Computed values

When La2Co4Al (P-6m2) (double counting: fixed, kelvin: 600) is calculated with PBEsol+DMFT at 600 K with a fixed double counting, paramagnetic, the paramagnetic DMFT band gap is 0.0 eV, the mass renormalisation factor within DMFT is 1.90, the γ per formula unit (DMFT) is 46.2 mJ/(mol K²), the max. long-lived local moment mz (DMFT, PM phase) is 0.80 μB and the maximum DMFT instantaneous local moment √⟨m_z²⟩ is 1.62 μB. When In2BNAs2 (Cm) (on the lattice of In2BNP2) is calculated with PET-OMat-S (machine-learned potential), the lowest zone-center optical phonon frequency (negative if imaginary) is 41.94 1/cm.